HSE06+D3 predicts that In2P2Se3S5 (P2) has a unit cell volume (24 atoms) of 585.1 Å³.
r2SCAN+rVV10 predicts that SrAgTaS4 (P21/m) has a unit cell volume (Z = 2) of 338.1 Å³.
vdW-DF3-opt2 gives K2CdF4 (I4/mmm, #139) a volume of the unit cell (Z = 2) of 254.9 Å³.
GGA-PBEsol predicts that RhBi2 (P31m, #157) has a cell volume of 221.8 Å³, a number of formula units Z of 3 and a volume per atom of 24.64 Å³.
r²SCAN predicts that RhP2 (rhodium diphosphide) (Pbca, #61) has a cell volume V of 359.5 Å³ and a number of formula units Z of 8.
r2SCAN+rVV10 gives C3H4N2OS (P21/c) a unit-cell volume (Z = 4) of 444.4 Å³.
r2SCAN+rVV10 gives Mg5Te4S (I-4m2) a volume of the conventional unit cell of 617.2 Å³, a number of formula units Z of 2 and a volume per atom of 30.86 Å³.
r²SCAN predicts that Ni5IrIn3Pb3 (Pmm2) has a volume of the unit cell of 219.6 Å³, a number of atoms in the cell of 12 and a volume per atom of 18.30 Å³.
BEEF-vdW gives β-GaS (P63/mmc) a conventional cell volume of 190.7 Å³ and a number of formula units Z of 4.
MACE-MPA-0 (machine-learned potential) predicts that Ag3NbSeTe3 (Ima2, #46) has a unit cell volume of 1060 Å³ and a number of atoms in the cell of 32.
GGA-PBEsol gives YPtPb (P-62m, #189) a unit-cell volume (9 atoms) of 198.7 Å³ and a volume per atom of 22.08 Å³.
r²SCAN gives zinc-blende SiGe (F-43m) a conventional cell volume (8 atoms) of 170.4 Å³.